At the r2SCAN meta-GGA level, MgMnSeS [Pna2₁] shows a largest local moment of 4.18 μ_B, a spontaneous magnetization of 0.00 T and a lowest energy among non-FM spin configurations, referenced to FM of -82 meV per magnetic atom.
At the r2SCAN+U level, Cs3NiO2(O2)2 [Imma] shows a largest local moment of 0.79 μ_B, a spontaneous magnetization of 0.15 T and a lowest energy among non-FM spin configurations, referenced to FM of 5 meV per magnetic atom.
According to r2SCAN meta-GGA, GdFe4Si4 [P4/nmm] has a largest local moment of 7.07 μ_B, a spontaneous magnetization of 0.90 T, an abs(P(E_F)) of 42 % and a lowest energy among non-FM spin configurations, referenced to FM of 15 meV per magnetic atom.
According to DFT (PBE), Cr₃O₅ [C2/c] has a largest local moment of 2.05 μ_B, a spontaneous magnetization of 0.00 T and a lowest energy among non-FM spin configurations, referenced to FM of -1 meV per magnetic atom.
According to DFT (PBE), U₇N₆Te₄ [I4/mmm] has a largest local moment of 2.99 μ_B, a spontaneous magnetization of 0.54 T, an abs(P(E_F)) of 98 % and a lowest energy among non-FM spin configurations, referenced to FM of 23 meV per magnetic atom.
According to r2SCAN+U, LiNiAsO4 [Imma] has a largest local moment of 1.70 μ_B, a spontaneous magnetization of 0.00 T and a lowest energy among non-FM spin configurations, referenced to FM of -11 meV per magnetic atom.
According to r2SCAN meta-GGA, CsAgF₄ [P-62m] has a largest local moment of 0.71 μ_B, a spontaneous magnetization of 0.00 T and a lowest energy among non-FM spin configurations, referenced to FM of -62 meV per magnetic atom.
At the r2SCAN+U level, CoInCl₃ [Pnma] shows a largest local moment of 2.65 μ_B, a spontaneous magnetization of 0.00 T and a lowest energy among non-FM spin configurations, referenced to FM of -70 meV per magnetic atom.